First-principles data

Calculations on monoclinic ordered Sn$_{0.5}$Ge$_{0.5}$Te in P2/m, monoclinic with r2SCAN yield an E$_{form}$ of -0.2 eV per atom.
With r2SCAN+rVV10, we obtain for monoclinic C$_{10}$H$_{16}$Cl$_6$ in C2/c, monoclinic an E$_{form}$ of -0.3 eV per atom.